Calculated properties

Sb₆O₁₃ (Imm2); r2SCAN; closest Sb–O contact distance: 1.92 angstrom